First-principles data

At the DFT (PBEsol) level, BeZnSn2As4 (I-4) shows a lowest zone-center optical phonon frequency (negative if imaginary) of 67.67 cm^-1.

At the r2SCAN meta-GGA level, the indium fluoride InF₃ (R3̄c) (temp. 300 K) shows a median MFP of heat-carrying phonons of 15 nm, a median heat-carrier speed of 2.7 km s⁻¹ and a thermal-conductivity-weighted median phonon lifetime of 5.3 ps.

At the r2SCAN meta-GGA level, the lithium beryllium chloride Li₄BeCl₆ (Cc) shows a formation energy per atom of -1.95 eV per atom.

At the r2SCAN meta-GGA level, intermetallic Sc₆Ir₅Cu (Immm) shows an imaginary dielectric function ε2 (interband only) at 0.5 eV of 80, an imaginary dielectric function ε2 (interband only) at 0.75 eV of 73, an imaginary dielectric function ε2 (interband only) at 1 eV of 58, an imaginary dielectric function ε2 (interband only) at 1.25 eV of 41, an imaginary dielectric function ε2 (interband only) at 1.5 eV of 24 and an imaginary dielectric function ε2 (interband only) at 2 eV of 12.

At the r2SCAN+rVV10 with HSE06 band edges level, the WSe₂(0001)/PrSF(001) interface (remark: 4f levels left out) shows a hole barrier from the film into the substrate of 1.75 eV and an electron barrier from the substrate into the film of 1.09 eV.

At the r2SCAN+rVV10 level, BiAlSe (P21/m) shows a mdh* of 0.88 m0, a valence band effective density of states Nv at room temperature of 2.1e+19 per cm³ and an E(VB) − E(VB−1) of 0.33 eV.

At the r2SCAN meta-GGA level, the barium bismuth bromide Ba₂BiBr (C2/m) (remark: doubtful) shows an orientationally averaged electronic relative permittivity εr,∞ of 6.383 and a polarization-averaged long-wavelength refractive index of 2.526.

According to DFT (PBEsol), Pb2HfZrO6 (R3) has a static dielectric constant of 18.0.